{"formula": "La3Pt2Ge4", "sg": "C2/m", "xc": "DFT-r2SCAN", "g(EF) [per eV per atom]": 0.49}
{"formula": "Ti2Nb3Si4", "sg": "P21/c", "xc": "DFT-r2SCAN", "g(EF) [per eV per atom]": 0.37}
{"formula": "Sc6GeSb2Te3", "sg": "C2/m, #12", "xc": "DFT-r2SCAN", "g(EF) [per eV per atom]": 0.41}
{"formula": "Ti5AlSn2", "sg": "I4/mcm", "xc": "DFT-r2SCAN", "g(EF) [per eV per atom]": 0.87}
{"formula": "IrAgBr6", "sg": "C2/m, #12", "xc": "r2SCAN+rVV10", "g(EF) [per eV per atom]": 0.51}
{"formula": "RhAcBa2O6", "sg": "C2/m, #12", "xc": "DFT-r2SCAN", "g(EF) [per eV per atom]": 0.32}
{"formula": "Tl3Se2S", "sg": "Immm, #71", "xc": "r2SCAN+rVV10", "g(EF) [per eV per atom]": 0.38}
{"formula": "Co2CaGe2", "sg": "I4/mmm, #139", "xc": "DFT-r2SCAN", "g(EF) [per eV per atom]": 0.35}
{"formula": "AlPt2CaSi", "sg": "I-4m2, #119", "xc": "DFT-r2SCAN", "g(EF) [per eV per atom]": 0.41}
{"formula": "Mg5Bi", "sg": "R32", "xc": "DFT-r2SCAN", "g(EF) [per eV per atom]": 0.50}
{"formula": "RuCu3O6", "sg": "R-3, #148", "xc": "r2SCAN+U", "g(EF) [per eV per atom]": 0.25}
{"formula": "LaRu2SnP", "sg": "P4/nmm", "xc": "DFT-r2SCAN", "g(EF) [per eV per atom]": 0.70}
{"formula": "InCa2Si", "sg": "P2_1/m, #11", "xc": "DFT-r2SCAN", "g(EF) [per eV per atom]": 0.38}
{"formula": "NaCd6F12", "sg": "R-3", "xc": "DFT-r2SCAN", "g(EF) [per eV per atom]": 0.071}
{"formula": "ZnInGa4", "sg": "C2/m", "xc": "DFT-r2SCAN", "g(EF) [per eV per atom]": 0.36}
{"formula": "PtPdNi14", "sg": "Amm2, #38", "xc": "DFT-r2SCAN", "g(EF) [per eV per atom]": 0.88}